Simulation summary

compound  space group  case  method  remark  E_surf [J/m2]
(1 1 2) tetragonal HgCdAs2P2 surface  P4_1  -  r2SCAN  may be polar  0.5
(0 0 1) monoclinic LiSbSe2 surface  Cm  -  r2SCAN  may be polar  0.2
Li2Mo3Se4  R-3  (10-11) surface  r2SCAN  -  0.3
monoclinic Y2Nb2C3 (yttrium niobium carbide)  C2/m  (1 1 0) surface, 9.7 Å thick film  HSE06  doubtful: it includes the strain energy of another functional's geometry  2.1
hexagonal InZr4N3 (indium zirconium nitride)  P6_3/mmc  (10-10) surface, In (out of InZr2N2) termination above 2 Zr (out of Zr4N2), 2 N (out of InZr2N2), InZr2 (out of InZr2N2), Zr2N2 (out of Zr4N2), Zr2N2 (out of InZr2N2) and InZr2N2  r2SCAN  -  1.8
(1 0 0) tetragonal intermetallic CaHfIr surface  P4/nmm  11.2 Å thick film  TM  doubtful: it includes the strain energy of another functional's geometry  1.5
trigonal Sc3Au3SnGe2 (scandium gold tin germanide)  P3m1  (01-12) surface  r2SCAN  may be polar  1.5
Ti6Sn2N  P-3m1  (02-21) surface  r2SCAN  -  1.7
hexagonal Sc6RhTe2 (scandium rhodium telluride)  P-62m  (10-10) surface, Sc termination above Te  r2SCAN  -  0.8
(10-10) trigonal Pb2SnS2Te surface  P-3m1  11.1 Å thick film  SCAN+rVV10  doubtful: it includes the strain energy of another functional's geometry  0.4
CaZnPb  P63mc  (10-12) surface  r2SCAN  -  0.7
(10-14) skutterudite Ge3Ir2S3 surface  -  -  r2SCAN  -  1.3
(1 1 0) cubic intermetallic Ta3V surface  Fm-3m  6.8 Å thick film  LDA  -  2.9
ScHfIrCo  F-43m  (110) surface, 4.5 Å film  HSE06  doubtful: it includes the strain energy of another functional's geometry  2.0
tetragonal WMo2O6 (tungsten molybdenum oxide)  P4_2/mnm  (1 0 0) surface  r2SCAN  -  1.4
(1 1 0) orthorhombic intermetallic MoPt3 surface  Pmmm  4.5 Å thick film  PBEsol  -  2.0